Calculated properties

Compound & Symmetry & Case & Functional & Result & measured \\
\hline
rhombohedral CoSc7I12 (cobalt scandium iodide) & R-3 & temperature: 300 & Boltzmann equation in PET-MAD, on a structure that the potential relaxed and DFT didn't & share of the lattice thermal conductivity that is tunnelling between modes at 300 K by the Boltzmann equation in a learned potential 13 %; share of the heat-carrying phonons' scattering that is by four-phonon collisions at 300 K by the Boltzmann equation in a learned potential 6 %; free path beyond which half of the heat is carried at 300 K by the Boltzmann equation in a learned potential 18.6 nm & - \\
rhombohedral RbTaB2O6 & R-3m & - & r2SCAN meta-GGA & shear modulus 42 GPa; Young's modulus 105 GPa & - \\
cubic Cs2TlVF6 (cesium thallium vanadium fluoride) & Fm-3m & - & HSE06 hybrid DFT & calculated least direct gap 3.71 eV & - \\
monoclinic BaC2 (barium carbide) & C2/c & - & r²SCAN+rVV10 & density 3.89 g/cm³; cohesive energy 5.97 eV/atom & BaC2 (tetragonal, I4/mmm): density 3.895 g/cm³ (X-ray) \\